Computed values

compound, space group, case, theory, remark, result
MoS2 (molybdenum disulfide), #194, "W_Mo center, at the allowed chemical potentials that minimize its formation energy", r2SCAN+rVV10 with HSE06 band edges, "further charges may be stable; The perfect crystal gains by a distortion that a defect or a carrier set off in another calculation, so it is probably unstable at 0 K, and these numbers are for the undistorted form", formation energy (E_F = E_g/2) 0.16 eV
Sr3Pd3Ga2, #62, -, r2SCAN, -, EFG V_zz (Ga) 4.24 ×10²¹ V/m²; quadrupole asymmetry parameter for gallium 0.90; magnitude of e²qQ/h at the Ga site 17.5 MHz; highest nuclear quadrupole resonance frequency of gallium 9.88 MHz
LiGe3SbTe5, #160, -, r2SCAN shifted to the HSE06 gap + spin-orbit coupling, -, n_∞ 5.57; electronic contribution to the dielectric constant 31.0; 589 nm refractive index 5.62; long-wavelength refractive-index anisotropy 0.625; optical anisotropy Δn (589 nm) 1.857; threshold energy for direct absorption of 1 per micrometer 0.80 eV
FeB3, #11, -, r2SCAN, -, atomic volume 7 A^3/atom
Sc6WO12, #148, -, r2SCAN, -, m_e* (DOS) 12 m₀; 300 K effective density of conduction-band states N_C 1e+21 cm⁻³; CB1–CB2 separation 0.06 eV; m_h* 2.4 m₀; m_dh* 2.8 m₀; effective density of states in the valence band at 300 K 1.2e+20 cm⁻³
"a-Sn–Si–S (10 at.% Sn, 5 at.% Si and 85 at.% S)", -, -, r2SCAN+rVV10, a learned potential made the glass; its conductivities tend to be high, minimum thermal conductivity at 300 K (Cahill-Pohl model) 0.35 W m-1 K-1; high-temperature k_min from the Cahill model 0.36 W m-1 K-1; longitudinal sound speed c_L 2.74 km/s; transverse sound speed c_T 1.49 km/s
Ca3Cu7Ag2, #166, -, r2SCAN, -, Im ε_inter at ħω = 0.5 eV 125; Im ε_inter at ħω = 0.75 eV 70; Im ε_inter at ħω = 1 eV 33; Im ε_inter at ħω = 1.25 eV 21; Im ε_inter at ħω = 1.5 eV 12; Im ε_inter at ħω = 2 eV 6.3
beta-zinc pyrovanadate, -, holes, HSE06 + spin-orbit coupling, -, absolute Seebeck coefficient S(T = 300 K) at doping level N = 1e+18 cm⁻³ 654 uV/K; absolute Seebeck coefficient S(T = 300 K) at doping level N = 1e+19 cm⁻³ 456 uV/K; absolute Seebeck coefficient S(T = 300 K) at doping level N = 1e+20 cm⁻³ 261 uV/K; absolute Seebeck coefficient S(T = 300 K) at doping level N = 1e+21 cm⁻³ 102 uV/K
CrTi4S8, R-3m, -, r2SCAN, -, magnetic moment at the Cr site 3.25 μB
K3Tl2InI6, C2/m, -, r2SCAN+rVV10, -, In–I nearest-neighbor distance 3.49 Å; K–I nearest-neighbor distance 3.49 Å; Tl–I nearest-neighbor distance 3.50 Å
C4H4CuN4O6, Pmna, -, HSE06, -, max. abs. magnetic moment per Cu atom (within atomic spheres) 0.72 μB
C16H12I2N4, #14, -, r2SCAN+rVV10, -, average Bader volume of C 10.6 Å3; average Bader volume of H 6.6 Å3; average Bader volume of N 14.7 Å3; average Bader volume of I 43.6 Å3